Simulation summary

formula & symmetry & theory & result \\
\hline
chromium titanium oxide (Cr2Ti6O15) & P-1 & r²SCAN+U & mean Bader atomic volume of chromium 7.7 Å3; mean Bader atomic volume of titanium 6.8 Å3; mean Bader atomic volume of oxygen 12.1 Å3 \\
LaInTeO6 & P-31c & r2SCAN & mean Bader atomic volume of lanthanum 19.5 Å3; mean Bader atomic volume of indium 11.8 Å3; mean Bader atomic volume of tellurium 8.5 Å3; mean Bader atomic volume of oxygen 15.0 Å3 \\
V-Ru-Ir compound VRu2Ir & Ama2 & r2SCAN & mean Bader atomic volume of vanadium 8.8 Å3; mean Bader atomic volume of ruthenium 14.5 Å3; mean Bader atomic volume of iridium 16.5 Å3 \\
InPS4 & P-42c & r²SCAN+rVV10 & mean Bader atomic volume of indium 17.8 Å3; mean Bader atomic volume of phosphorus 10.8 Å3; mean Bader atomic volume of sulfur 31.4 Å3 \\
C7H8BiBr3Te & P21/c & r²SCAN+rVV10 & mean Bader atomic volume of bismuth 23.5 Å3; mean Bader atomic volume of carbon 11.7 Å3; mean Bader atomic volume of hydrogen 6.3 Å3; mean Bader atomic volume of tellurium 35.8 Å3; mean Bader atomic volume of bromine 39.8 Å3 \\
CsSeO2Cl & P21/m & r2SCAN & mean Bader atomic volume of cesium 37.6 Å3; mean Bader atomic volume of selenium 18.4 Å3; mean Bader atomic volume of chlorine 33.2 Å3; mean Bader atomic volume of oxygen 19.8 Å3 \\
tungsten cobalt phosphide (WCoP) & P21/m & r2SCAN & mean Bader atomic volume of tungsten 13.3 Å3; mean Bader atomic volume of cobalt 9.8 Å3; mean Bader atomic volume of phosphorus 12.8 Å3 \\
Bi4SiSe7 & P-3m1 & r²SCAN+rVV10 & mean Bader atomic volume of bismuth 24.1 Å3; mean Bader atomic volume of silicon 17.2 Å3; mean Bader atomic volume of selenium 31.0 Å3 \\
Pd-Zn-Al compound Pd2Zn3Al2 & C2/m & r2SCAN & mean Bader atomic volume of palladium 21.2 Å3; mean Bader atomic volume of zinc 13.2 Å3; mean Bader atomic volume of aluminum 8.4 Å3 \\
Dy3AlC & Pm-3m & r2SCAN & mean Bader atomic volume of dysprosium 18.9 Å3; mean Bader atomic volume of aluminum 41.4 Å3; mean Bader atomic volume of carbon 17.5 Å3 \\
B1 zinc(II) selenide & - & r2SCAN & mean Bader atomic volume of zinc 12.2 Å3; mean Bader atomic volume of selenium 25.3 Å3 \\
Ba-Sc-Zn compound Ba3ScZn4 & P4/mmm & r2SCAN & mean Bader atomic volume of barium 29.8 Å3; mean Bader atomic volume of scandium 14.7 Å3; mean Bader atomic volume of zinc 31.8 Å3 \\